Simulation summary

r²SCAN gives Ba2YbSbO6 (space group Fm-3m) a bulk modulus of 147 GPa. r²SCAN gives CuCrO4 (space group C2/c) a bulk modulus of 16 GPa. r²SCAN gives tetragonal Zn4Lu (space group I4/mmm) a bulk modulus of 84 GPa. r²SCAN gives ScZrPt4Si2 (space group Amm2) a bulk modulus of 203 GPa. r²SCAN gives CaNiAs2 (space group Cmcm) a bulk modulus of 85 GPa. revPBE, Reuss's bound, as under hydrostatic pressure gives CuCrO2 (space group R-3m) a bulk modulus of 128 GPa. In experiments on it, the bulk modulus is 156 GPa (delafossite, powder, 298 K, 3rd-order Birch-Murnaghan fit, high-pressure XRD). r²SCAN gives perovskite praseodymium scandate a bulk modulus of 172 GPa. r²SCAN+rVV10 gives rhombohedral LaGe3 (space group R-3m) a bulk modulus of 73 GPa.